First-principles data

With DFT-r2SCAN, we obtain for Ba3BPO3 [P63/mmc] a computed VBM–CBM gap of 1.76 eV. With WC, we obtain for ordered Nb0.75Ta0.25Mo [P4/mmm] a computed VBM–CBM gap of 0.00 eV. Calculations on La2MnScSe5 [Cmc21] with DFT-HSE06 yield a computed VBM–CBM gap of 0.00 eV. Calculations on Ca2ZrSnS6 [P21/c] (+1.6% biaxial strain in the (001) plane) with HSE06@PBE yield a computed VBM–CBM gap of 1.41 eV. With rVV10, we obtain for BaSrScNbO6 [Cm] a computed VBM–CBM gap of 2.94 eV. With DFT-r2SCAN, we obtain for Ca2Pt4Zn3Ge [P-4m2] a computed VBM–CBM gap of 0.00 eV. With r²SCAN0, we obtain for vacancy-ordered double perovskite Cs2SnBr6 a computed VBM–CBM gap of 3.60 eV. With DFT-HSE06, we obtain for ZnBeCr4S8 [F-43m] a computed VBM–CBM gap of 2.39 eV. Calculations on CaHfCl6 [P-31c] with DFT-HSE06 yield a computed VBM–CBM gap of 5.54 eV. Calculations on WTeO6 [Cmmm] (+1.6% biaxial strain in the (100) plane) with PBE0@PBE yield a computed VBM–CBM gap of 3.25 eV. With r²SCANh, we obtain for Rb2CaCdAs2 [P-4m2] a computed VBM–CBM gap of 1.42 eV. Calculations on CuCl3 [C2/m] (-3.6% uniaxial strain along [001], other dimensions held) with EV93 yield a computed VBM–CBM gap of 0.56 eV. Calculations on Ce2Pt4ZnPb3 [P-4m2] with DFT-HSE06 yield a computed VBM–CBM gap of 0.00 eV. With DFT-r2SCAN, we obtain for CsAc(SO4)2 [P21/m] a computed VBM–CBM gap of 6.45 eV. Calculations on Ba2O(OH)2 [C2/m] with DFT-r2SCAN yield a computed VBM–CBM gap of 3.38 eV. With DD-r²SCANH, we obtain for Be4B6O12S [I-43m] a computed VBM–CBM gap of 10.82 eV. With DFT-HSE06, we obtain for Sr2AgMg [P4/mmm] a computed VBM–CBM gap of 0.00 eV. With BEEF-vdW, we obtain for MgThI2Br4 [C2/m] a computed VBM–CBM gap of 2.99 eV. Calculations on C15H18N2O5 [P-1] with DFT-HSE06 yield a computed VBM–CBM gap of 3.35 eV. With DFT-r2SCAN, we obtain for Ca2NiAs2 [C2/m] a computed VBM–CBM gap of 0.00 eV. With PBEsol+DMFT, we obtain for NiPdSn2O8 [Imm2] a computed VBM–CBM gap of 0.75 eV. With DFT-r2SCAN, we obtain for In2Cu2Hf2SeS5 [Pm] a computed VBM–CBM gap of 0.84 eV. With rVV10, we obtain for MoZrSeTe3 [P3m1] a computed VBM–CBM gap of 0.00 eV. With DFT-HSE06, we obtain for (HCl)2(Br2) [P-1] a computed VBM–CBM gap of 3.59 eV.